Calculated properties

* CoPdZn2 [Fm-3m]: PBEsol unit-cell volume 200.5 Å³, number of formula units Z 4, volume per atom 12.53 Å³
* FeIr2Co [Pmmn]: r2SCAN (remark: doubtful) conventional cell volume 103.0 Å³, number of formula units Z 2
* monoclinic YNbO<sub>4</sub> [P2<sub>1</sub>/c, #14]: SevenNet-0 (machine-learned potential) cell volume (12 atoms) 163.6 Å³
* Ca2Cu2BiSb [P-4m2]: HSE06 unit cell volume 288.3 Å³, number of formula units Z 2, volume per atom 24.02 Å³
* HfSnSe4 [P-3m1]: LDA unit-cell volume 144.1 Å³, number of formula units Z 1
* K2EuGeSe5 [P21/c]: optB88-vdW cell volume (36 atoms) 1042 Å³, volume per atom 28.94 Å³
* trigonal TiWS<sub>2</sub>Se<sub>2</sub> [P-3m1, #164]: vdW-DF-cx conventional cell volume (6 atoms) 113.1 Å³, volume per atom 18.85 Å³
* orthorhombic BaCa<sub>4</sub>Pd<sub>2</sub> [Ima2, #46]: r2SCAN cell volume (28 atoms) 964.3 Å³, volume per atom 34.44 Å³